formula  symmetry  method  vibrational Helmholtz energy A_vib at 50 K [meV atom⁻¹]  vibrational Helmholtz energy A_vib at 100 K [meV atom⁻¹]  vibrational Helmholtz energy A_vib at 200 K [meV atom⁻¹]  vibrational Helmholtz energy A_vib at 298 K [meV atom⁻¹]  vibrational Helmholtz energy A_vib at 600 K [meV atom⁻¹]  vibrational Helmholtz energy A_vib at 1000 K [meV atom⁻¹]
Cu2InAlTe4  I-42m  r2SCAN+rVV10  25  18  -7  -43  -198  -462
LaCuIn  P-62m  r²SCAN  18  11  -17  -57  -225  -507
pyrite-type SiP2  -  r²SCAN  58  57  50  35  -50  -220
CaHf(SO4)3  R3c  r²SCAN  93  91  80  63  -19  -180